Computed values

1. Be2Zn2Te3S [Cm]: PET-OMat-S (machine-learned potential) unit cell volume 380.7 Å³, number of formula units Z 2, volume per atom 23.80 Å³
2. AlMoI2Br4 [#26]: r2SCAN+U+rVV10 unit cell volume 537.1 Å³, number of formula units Z 2
3. Ba3GaN3 [P63/m]: r2SCAN meta-GGA unit cell volume 320.5 Å³, number of formula units Z 2, volume per atom 22.89 Å³
4. Ga2CS [#160]: PET-OMAD-S (machine-learned potential) unit cell volume (hexagonal axes) 189.3 Å³, number of atoms in the cell 12, volume per atom 15.78 Å³
5. MgSn2F6 [#14]: r2SCAN meta-GGA unit cell volume 343.3 Å³, number of formula units Z 2
6. Rh4Pt2In2B [#139]: r2SCAN meta-GGA unit cell volume 263.5 Å³, number of atoms in the cell 18
7. ReFeCoGe [#216]: WC unit cell volume (Z = 4) 199.2 Å³, volume per atom 12.45 Å³
8. La4CuSe3 [#13]: r2SCAN+rVV10 unit cell volume 450.1 Å³, number of formula units Z 2
9. MnAu2 [I4/mmm]: r2SCAN meta-GGA unit cell volume 100.4 Å³, number of atoms in the cell 6
10. ordered Hg0.4Zn0.6S0.4Te0.6 [#160]: HSE06 hybrid DFT unit cell volume (hexagonal axes, 30 atoms) 829.6 Å³
11. Ge3S2Se [P-3m1]: PET-OMat-S (machine-learned potential) unit cell volume 125.8 Å³, number of atoms in the cell 6
12. Li2CdSiTe4 [I-42m]: GGA-PBEsol unit cell volume 473.9 Å³, number of atoms in the cell 16
13. Gd2CoGe2 [#12]: PBE+U unit cell volume 410.6 Å³, number of formula units Z 4
14. SnPb2Si13 [#111]: GFN1-xTB (tight binding) unit cell volume 393.7 Å³, number of formula units Z 1, volume per atom 24.61 Å³
15. MgLu2Zn [Fm-3m]: MACE-MPA-0 (machine-learned potential) unit cell volume (16 atoms) 374.1 Å³
16. WReS3Se [#156]: PBE+D3(BJ) unit cell volume 108.2 Å³, number of atoms in the cell 6, volume per atom 18.04 Å³
17. HgI [I4/mmm]: HSE06+D3 unit cell volume (8 atoms) 298.1 Å³
18. Ce2Ru2Pb [Cmmm]: r2SCAN meta-GGA unit cell volume (Z = 2) 224.7 Å³
19. D023 HfAl3 [I4/mmm]: r2SCAN meta-GGA unit cell volume 269.2 Å³, number of formula units Z 4, volume per atom 16.82 Å³
20. RbFe2F6 [#44]: r2SCAN+U unit cell volume (18 atoms) 262.8 Å³
21. Nb2Al [#139]: HSE06 hybrid DFT unit cell volume (Z = 2) 103.8 Å³
22. Ta4Pt [#69]: r2SCAN+rVV10 unit cell volume 347.1 Å³, number of atoms in the cell 20
23. Pr15TmI16O80 [#5]: r2SCAN meta-GGA unit cell volume (224 atoms) 3315 Å³
24. MgZr3Ir2NiIn2 [#38]: r2SCAN+rVV10 unit cell volume (18 atoms) 326.2 Å³